Calculated properties

Calculations on Ta3S2 (I4/mmm) with r2SCAN+rVV10 yield an interband ε2 (0.5 eV) of 64, an interband ε2 (0.75 eV) of 45, an interband ε2 (1 eV) of 29, an interband ε2 (1.25 eV) of 25, an interband ε2 (1.5 eV) of 26 and an interband ε2 (2 eV) of 16. Calculations on tetragonal MgRh$_4$Ge$_6$ (I-42m) with r2SCAN meta-GGA yield an interband ε2 (0.5 eV) of 28, an interband ε2 (0.75 eV) of 25, an interband ε2 (1 eV) of 20, an interband ε2 (1.25 eV) of 16, an interband ε2 (1.5 eV) of 14 and an interband ε2 (2 eV) of 16. Calculations on tetragonal Rh$_2$Zn$_2$Ge (P4/mbm) with r2SCAN meta-GGA yield an interband ε2 (3 eV) of 14 and an interband ε2 (5 eV) of 9.4. With r2SCAN meta-GGA, we obtain for tetragonal Sr$_2$Ir$_4$Sn$_3$Bi (P-4m2) an interband ε2 (0.5 eV) of 58, an interband ε2 (0.75 eV) of 43, an interband ε2 (1 eV) of 38, an interband ε2 (1.25 eV) of 36, an interband ε2 (1.5 eV) of 29 and an interband ε2 (2 eV) of 13. Calculations on BaCaPdAl (R3m) with r2SCAN+rVV10 yield an interband ε2 (0.5 eV) of 68, an interband ε2 (0.75 eV) of 40, an interband ε2 (1 eV) of 25, an interband ε2 (1.25 eV) of 24, an interband ε2 (1.5 eV) of 17 and an interband ε2 (2 eV) of 6.6. With r2SCAN+rVV10, we obtain for monoclinic ZrTeSeS (P2$_1$/m) an interband ε2 (3 eV) of 11 and an interband ε2 (5 eV) of 9.7. Calculations on monoclinic Y$_3$Cu$_4$Ga$_2$ (C2/m) with r2SCAN meta-GGA yield an interband ε2 (0.5 eV) of 72, an interband ε2 (0.75 eV) of 62, an interband ε2 (1 eV) of 45, an interband ε2 (1.25 eV) of 31, an interband ε2 (1.5 eV) of 21 and an interband ε2 (2 eV) of 10. Calculations on orthorhombic Zr$_2$Ir$_3$Al$_9$ (Cmcm) with r2SCAN meta-GGA yield an interband ε2 (0.5 eV) of 15, an interband ε2 (0.75 eV) of 15, an interband ε2 (1 eV) of 18, an interband ε2 (1.25 eV) of 25, an interband ε2 (1.5 eV) of 25 and an interband ε2 (2 eV) of 28.